First-principles data

Formula	Space group	Functional	Remark	Total spin moment [μB/formula unit]
FeIr3Sn4	R3	PBEsol	not the ground state	1.32